Calculated properties

Compound & Symmetry & Case & Theory & Remark & Result \\
\hline
IrTe2Ti6 & #189 & - & r²SCAN & - & ħω_p 2.80 eV; root mean square (RMS) electron velocity on the Fermi surface 2.65 ×10⁵ m/s; ρλ 17.9 ×10⁻¹⁶ Ω m²; minimum plasma frequency 1.71 eV; largest principal plasma frequency 4.20 eV; resistivity–mean free path product along the best axis 8.02 ×10⁻¹⁶ Ω m² \\
Ba2LaPt & #129 & - & r²SCAN & - & V/N 46.0 A^3/atom \\
Zr2Ga & I4/mcm & - & LAK & in its own antiferromagnetic order & total magnetic moment per atom 0.00 μB/atom \\
Bi5Ir3Mo12O48 & #146 & - & r²SCAN & - & calculated VBM–CBM gap 2.13 eV \\
As3K5Pb3 & #62 & - & r2SCAN+rVV10 & - & energy above the convex hull 0.0 meV atom⁻¹; cohesion energy 2.59 eV per atom; mass per unit volume 4.51 g/cm3; formation energy with SOC -0.481 eV per atom \\
Fe5W3 & #123 & pressure: 4.5 GPa & HSE & - & lowest zone-center optical phonon frequency (negative if imaginary) 65.92 cm⁻¹ \\
In2Ti2O7 & C2/m & interstitial O, in the growth that favours it most & r2SCAN with HSE06 band edges & further charges may be stable & defect formation energy E^f for a mid-gap Fermi level 2.21 eV \\
YGa6 on β-Ga2O3(100) & - & - & r²SCAN & - & γ_int -1.46 J/m^2 \\
Au6Ba12Zn & #204 & - & r²SCAN & - & N(EF) including spin-orbit coupling 0.92 per eV per atom \\
Ni2HfSi & P63/mmc & - & r²SCAN & - & E_form -0.76 eV per atom \\
CdCs2F6Pd & #139 & - & r2SCAN shifted to the HSE06 gap & - & static index of refraction (electronic only) 1.62; optical dielectric constant 2.63; n at 589 nm 1.65; zero-frequency electronic birefringence Δn(0) 0.056; birefringence value (Δn) at λ = 589 nm 0.058; Abbe value 30 \\
lanthanum borogermanate (LaGeBO5) & #144 & - & r²SCAN & - & energy above the convex hull 0.0 meV atom⁻¹; cohesion energy 6.30 eV per atom; mass per unit volume 5.15 g/cm3 \\
spinel CdCr2O4 & Fd-3m & - & HSE & - & calculated VBM–CBM gap 3.81 eV \\
Mo3Ge deposited on SiGe(110) & - & - & r2SCAN with HSE06 band edges & - & Schottky barrier height for electrons 0.61 eV; Schottky barrier height for holes 0.43 eV \\
glaserite-type FeNa3O8P2 & - & - & r2SCAN+U & - & mean force-constant self-term for Na 53 N/m; mean force-constant self-term for Fe 248 N/m; mean force-constant self-term for P 999 N/m; mean force-constant self-term for O 329 N/m \\
Ag5Sc6 & #71 & - & r²SCAN & - & E_form -0.16 eV per atom \\